According to r²SCAN+rVV10, triclinic C15H15N3O2S (P-1) has a me* of 5.60 m_e.